Calculated properties

## PtWZr6 [No. 139], [110] axis strained uniaxially by -0.8%
DFT-PBEsol results
electronic DOS in a window of about ±0.2 eV centered on the Fermi energy: 1.082 states/eV per atom
energy difference ΔE with respect to the unstrained lattice: 0.555 meV per atom
uniaxial stress (+ tensile, − compressive): -1.115 GPa

## FLaO3Se [No. 11], (010) surface plane, d_slab = 11.1 Å
HSE12s results
remark: doubtful: the cells may differ in a second way, such as a distortion that only some of them made, so their differences needn't come from the stated change
calculated lowest direct band-gap energy E_dir: 5.664 eV

## Ga3Pd2 [No. 164]
DFT-r2SCAN results
superconducting gap Δ: 0.065 meV
London penetration depth λL: 43 nm
coherence length ξ: 1800 nm
Sommerfeld constant γ including the electron-phonon factor (1 + λ): 4.9 mJ/(K² mol of formula units)
electronic density of states N(EF) for both spin directions: 0.29 per eV per atom
ωp: 5.5 eV

## Ir3Y2Zr [No. 123], -1% biaxial strain parallel to (001)
DFT-r2SCAN results
unit cell dimension a: 3.250 Å
lattice parameter c: 10.84 Å
mass density: 12.27 g/cm3
average nearest-neighbor distance: 2.864 Å
minimum first-shell distance around Zr: 2.798 Å
d_max from Zr to its first coordination shell: 2.798 Å

## MoS2(0001) [R3m] covered by NbIr3(111) [Pm-3m]
r2SCAN+rVV10 results
shortest interatomic distance across the interface: 2.34 Å
interface dipole Δ: 0.537 eV

## La4Ni2InB6 [R-3m]
DFT-r2SCAN results
N(EF): 0.31 per eV per atom

## thallium(I) telluride (Tl2Te) [No. 15]
r2SCAN+rVV10 results
Tl 6s orbital occupancy per atom: 1.8
occupied Tl 6s band centre relative to the VBM: -5.25 eV
Tl 6p orbital occupancy per atom: 1.2
Te 5s orbital occupancy per atom: 1.7
occupied Te 5s band centre relative to the VBM: -10.64 eV
Te 5p orbital occupancy per atom: 4.3

## Se2SiY3 [No. 71]
DFT-r2SCAN results
unscreened free-carrier plasma energy ħω_p: 4.02 eV
minimum principal-axis bare plasma energy ħω_p,min: 3.85 eV
lowest plasmon energy: 16.45 eV
solar absorptance αs (opaque): 61 %
luminous transmittance of a 10 nm thick film: 48 %
width of the photon-energy range with hyperbolic dispersion: 0.00 eV